Calculated properties

Within PBE+D3, SrO₂ (#139) is found to have a formation enthalpy of -1.99 eV/atom. In the lab, it shows a formation enthalpy of -153.2 kcal/mol (tetragonal, 298 K). Within r2SCAN, Co3Zn (P4/mmm) is found to have a formation enthalpy of 0.01 eV/atom. FeTi4Te8 (C2/m) was studied in r²SCAN+rVV10, where its formation enthalpy equals -0.73 eV/atom. Within r²SCAN+U, Cu32Cd15FeO64 (I-4) is found to have a formation enthalpy of -0.85 eV/atom. Within RPA@r²SCAN, SnIrV (#216) is found to have a formation enthalpy of -0.38 eV/atom. Within r2SCAN, Sr₂EuB₂O₆ (#12) is found to have a formation enthalpy of -3.03 eV/atom. ZnHgMg₂Te₄ (#160) was studied in vdW-DF-cx, where its formation enthalpy equals -0.52 eV/atom. CuIrZr₂ (#26) was studied in r2SCAN, where its formation enthalpy equals -0.60 eV/atom.